Formula	Symmetry	Theory	Mean electron effective mass [electron masses]
CTe2	P42/mnm	r²SCAN+D3(BJ)	0.59